Compound	Method	Result
Pm-3m PdCu3(110) on Pnma Ca2SiO4(010)	r²SCAN+rVV10	closest atomic contact across the interface 1.92 Å; interface dipole barrier 1.90 eV
hexagonal Be(10-10)/tetragonal CaMoO4(112) stack	r²SCAN+rVV10	closest atomic contact across the interface 1.60 Å; interface dipole barrier 0.651 eV
γ′-Cu3Al(001)/orthorhombic LiB3O5(210) stack	r²SCAN+rVV10	closest atomic contact across the interface 1.83 Å; interface dipole barrier 0.88 eV
P42/n Hf3Ge(100) on P4/nmm SnO(001)	r²SCAN+rVV10	closest atomic contact across the interface 2.02 Å; interface dipole barrier -0.31 eV
fcc Pt(111)/ferroelectric orthorhombic HfO2(110) stack, coincidence cell 2	r²SCAN+rVV10	closest atomic contact across the interface 2.07 Å; interface dipole barrier 1.62 eV
hexagonal Ti(0001)/rhombohedral TiNb3O6(10-11) stack	r²SCAN+rVV10	closest atomic contact across the interface 1.93 Å; interface dipole barrier 0.59 eV
cubic Ca(111)/trigonal CaIr2P2(0001) stack	r²SCAN+rVV10	closest atomic contact across the interface 2.64 Å; interface dipole barrier -1.07 eV
hexagonal Zr(10-11)/zircon-type ZrSiO4(100) stack	r²SCAN+rVV10	closest atomic contact across the interface 2.27 Å; interface dipole barrier -0.08 eV
fcc Cu(111)/orthorhombic Cd2GeAs4(100) stack, coincidence cell 4	r²SCAN+rVV10	closest atomic contact across the interface 2.31 Å; interface dipole barrier 0.196 eV
tetragonal TiAl3(001)/orthorhombic BaSiN2(010) stack	r²SCAN+rVV10	closest atomic contact across the interface 3.62 Å; interface dipole barrier 2.53 eV
rhombohedral BiAlO3(11-20)/cubic AlSb(110) stack	r²SCAN+rVV10	closest atomic contact across the interface 1.76 Å
α-Ta(110)/tetragonal ZnGeAs2(110) stack	r²SCAN+rVV10	closest atomic contact across the interface 2.52 Å; interface dipole barrier 0.39 eV